Simulation summary

TaCo$_{2}$Ni [C2/m] / r2SCAN meta-GGA / unit cell volume (24 atoms): 285.6 Å³
MgHfTiAg [P4mm] / r2SCAN meta-GGA / cell volume V: 76.94 Å³ / number of formula units Z: 1
LiMo2N3 [R-3m] / DFT (PBEsol) / cell volume V (hexagonal axes, 18 atoms): 169.2 Å³
Rb$_{2}$TiBr$_{6}$ (rubidium hexabromotitanate(IV)) [I4/m] / DFT (PBEsol) / volume of the conventional unit cell: 563.0 Å³ / number of formula units Z: 2
Hf$_{2}$Fe$_{2}$Al [Immm] / r2SCAN meta-GGA / conventional cell volume: 162.4 Å³ / number of formula units Z: 2
RbCaSb [P4/nmm] / r2SCAN+rVV10 / conventional cell volume: 241.7 Å³ / number of formula units Z: 2 / volume per atom: 40.29 Å³
alpha-Ce$_{3}$Al / AM05 / unit cell volume (Z = 2): 196.4 Å³
In$_{6}$NP$_{5}$ [P3m1] / HSE06 hybrid DFT / volume of the conventional unit cell: 286.3 Å³ / number of atoms in the cell: 12 / volume per atom: 23.86 Å³